Computed values

According to r2SCAN, the silver nickel cobalt oxide AgNiCoO₄ [P2₁/m] has a unit-cell volume (Z = 2) of 154.0 Å³. At the PW91 level, wurtzite InP shows a volume of the unit cell (4 atoms) of 107.1 Å³. At the vdW-DF-cx level, SrAuZnGa₂ intermetallic [I4̄m2] shows a unit cell volume of 205.1 Å³ and a number of formula units Z of 2. According to vdW-DF, LiMgH2 [P4/mmm] has a unit cell volume (4 atoms) of 49.63 Å³. At the r2SCAN level, Co₇Pt intermetallic [Fm3̄m] shows a unit-cell volume of 370.4 Å³ and a number of formula units Z of 4. At the PBE+D3 level, InAlPSb [Pmm2] shows a volume of the unit cell (4 atoms) of 110.3 Å³. According to BLYP, rutile TiO₂ [P4₂/mnm] has a unit cell volume (Z = 2) of 65.82 Å³. According to r2SCAN, Ni4Pt3Zn [C2] has a unit-cell volume of 205.6 Å³ and a number of atoms in the cell of 16.